Computed values

Within PBEsol, Cd5ZnTe6 [R3] is found to have a cell volume (hexagonal axes, Z = 3) of 1191 Å³. Within r2SCAN, Cd2Zr3O8 [C2/m] is found to have a conventional cell volume (26 atoms) of 370.6 Å³. La2AlLuO6 [Pm, #6] was studied in SevenNet-0 (machine-learned potential), where its unit cell volume equals 152.7 Å³ and its number of atoms in the cell equals 10. GaAlAsSb [P3m1] was studied in MACE-MPA-0 (machine-learned potential), where its volume of the conventional unit cell equals 212.7 Å³ and its number of formula units Z equals 2.